[DFT-PBE] TiSnO4 in Cmmm: volume of the conventional unit cell (Z = 2) = 139.6 Å³
[r2SCAN+rVV10] B2 Be1 C2 in Pmmn: unit cell volume (20 atoms) = 155.0 Å³, volume per atom = 7.750 Å³
[DFT (LDA)] Ca2SCl2 in P-3m1: cell volume V (5 atoms) = 119.0 Å³
[DFT-PBEsol] C2 Cr1 Nb1 in P4/mmm: cell volume = 39.77 Å³, number of atoms in the cell = 4
[SG4] Cl6 Cs2 Ir1 Li1 in Fm3̄m: cell volume = 1010 Å³, number of atoms in the cell = 40, volume per atom = 25.26 Å³
[r2SCAN+rVV10] Ta3W4GeSi13 in C2: volume of the unit cell = 581.7 Å³, number of formula units Z = 2
[PET-OMAD-S (machine-learned potential)] Sc2Y2AlN5 in R3m: cell volume (hexagonal axes, 30 atoms) = 354.0 Å³, volume per atom = 11.80 Å³
[DFT (r2SCAN)] Ge3 Se3 Sn1 Te1 in Amm2: unit cell volume (16 atoms) = 403.8 Å³
[HSE03+SOC] Au1 Li1 O4 Sr2 in P4/mmm: volume of the unit cell = 111.1 Å³, number of atoms in the cell = 8
[DFT (r2SCAN)] Mo1 Ta4 in R3̄m: volume of the unit cell (hexagonal axes) = 262.2 Å³, number of atoms in the cell = 15
[DFT-PBEsol] Li₂SiO₃ (dilithium metasilicate) in C222₁: unit cell volume (24 atoms) = 233.8 Å³
[DFT (r2SCAN)] SrMgZn2In in Imm2: unit-cell volume = 236.7 Å³, number of atoms in the cell = 10